Computed values

Yb2Si5N8 (#9) by r2SCAN meta-GGA -> magnetic moment 0.00 μB per atom
MgY2Ag (#119) by HSE06 hybrid DFT (remark: doubtful: it includes the strain energy of another functional's geometry) -> energy relative to the P4mm order 11.61 meV/atom
MgZrRuSn (#216), recoil-free γ-ray resonance absorption by tin-119 by r2SCAN meta-GGA -> isomer shift against CaSnO3 or SnO2 (Sn) 1.27 mm/s, quadrupole splitting (Sn) 0.00 mm/s
NiTiGe2O7 (#1) by r²SCAN+U -> formation energy -2.15 eV per atom
MgBrCl (#11) by r²SCAN+rVV10 -> electron mass (along b) 0.32 m_e, electron mass (along a) 0.32 m_e, electron mass (normal to the ab plane) 0.40 m_e
LuY3O6 (C2), interstitial H, in the growth that favours it most by r²SCAN with HSE06 band edges -> formation energy with Fermi level at valence band top (charge +1) -1.89 eV, formation energy with Fermi level at valence band top (charge -1) 4.75 eV
Sr3Ag2Sn (#65) by r2SCAN meta-GGA -> resistivity times mean free path along worst axis 42.4 ×10⁻¹⁶ Ω m²
YHfNi2As2 (#194) by r2SCAN meta-GGA -> states at the Fermi level 0.39 per eV per atom
BaS2O7 (#2) by r2SCAN meta-GGA -> elastic constant (C24) -19.8 GPa, elastic constant (C25) 0.9 GPa, elastic constant (C26) -0.9 GPa, elastic constant (C34) -13.8 GPa, elastic constant (C35) 0.4 GPa, elastic constant (C36) -1.9 GPa
ThSnTe3 (#11) by DFT (PBEsol) -> transverse speed of sound in a polycrystal 1.791 km/s, elastic Debye temperature 185.3 K
CsRa2Co2F9 (#160) by r²SCAN+U -> magnetic moment 0.00 μB per atom
Sc6Ru4FeCo (#51), 2:2 superlattice by HSE06 hybrid DFT -> magnetic moment 0.23 μB per atom
GdCu(SeO3)2Cl (#2) by r²SCAN+U -> magnetic moment 0.00 μB per atom
Na3Ce2AcS6 (#12) by r²SCAN+rVV10 -> field gradient Vzz (Ac) 14.3 ×10²¹ V/m², field gradient's asymmetry (Ac) 0.12
Cs2PuBr2Cl4 (#139) by r²SCAN+rVV10 -> magnetic moment 0.00 μB per atom
Pt3Ge2 (001) [Pnma]/TiSi (001) [Pnma] by r²SCAN+rVV10 -> work of separation 2.64 J/m², shortest distance across 2.29 Å, contact potential 0.932 eV
cubic Pb2MgTeO6 by r2SCAN meta-GGA -> highest NQR line (O) 1.78 MHz
Mg2NiO4 (#74) by r²SCAN+U -> mean Bader charge (Mg) 1.75 e, mean Bader charge (Ni) 1.56 e, mean Bader charge (O) -1.26 e
Ca7BeMo8O32 (#1) by r2SCAN meta-GGA -> density 4.20 g/cm³, energy above competing phases 37 meV/atom, cohesive energy 5.89 eV/atom
ScP2O7 (P21) by r2SCAN meta-GGA -> energy above hull 125 meV/atom, cohesive energy 5.64 eV/atom, density 2.43 g/cm³
KBrO2F2 (#63) by r²SCAN shifted to the HSE06 gap -> refractive index at 589 nm (along a) 1.64, refractive index at 589 nm (along b) 1.45, refractive index at 589 nm (along c) 1.65
KNaPrNbO5 (P4/nmm), Na on Pr's site by the study of a defect in HSE06 (on r²SCAN's structures) (remark: 4f levels left out) -> defect's acceptor level by HSE06, above the valence-band top 1.40 eV, defect's deepest level by HSE06, from the nearer band edge 1.40 eV
Cu2CdSnSeTe3 (#8), uniaxial strain ∥ [010]: -3% by MACE-MPA-0 (machine-learned potential) -> lowest optical phonon at the zone centre (negative if imaginary) 43.21 cm⁻¹
Ca4Se3 (#166) by DFT (PBEsol) -> volume 28.0 Å³ per atom
NiTi2O5 (#63) by r2SCAN meta-GGA -> formation energy -2.76 eV per atom
Tb2RuGe2 (#12) by r2SCAN meta-GGA -> elastic constant (C11) 162 GPa, elastic constant (C12) 74.6 GPa, elastic constant (C13) 54.0 GPa, elastic constant (C22) 180 GPa, elastic constant (C23) 71.1 GPa, elastic constant (C33) 192 GPa
VNi2Pd (#139) by r2SCAN meta-GGA -> mean Bader charge (V) 1.20 e, mean Bader charge (Ni) -0.25 e, mean Bader charge (Pd) -0.70 e
CuGaSe2 (101) [I-42d]/PbS (110) [Fm-3m] heterointerface by r²SCAN+rVV10 with HSE06 band edges -> valence offset (film less substrate) 0.0695 eV, conduction offset (film less substrate) 0.990 eV
Sr3In2F12 (#127) by r2SCAN meta-GGA -> computed band gap 5.72 eV
PbGe4SiN8 (#160) by evGW@r²SCAN -> computed band gap 2.11 eV
Ru2Si3 (#139) by HSE06 hybrid DFT -> density of states within about 0.2 eV of the Fermi level 0.221 states/eV per atom, spin polarisation near the Fermi level 45.97 %, largest spin moment on one atom 0.726 μB
La2Ir3PtAl4 (#115) by r2SCAN meta-GGA -> mean interband ε2 from 800 to 2500 nm 32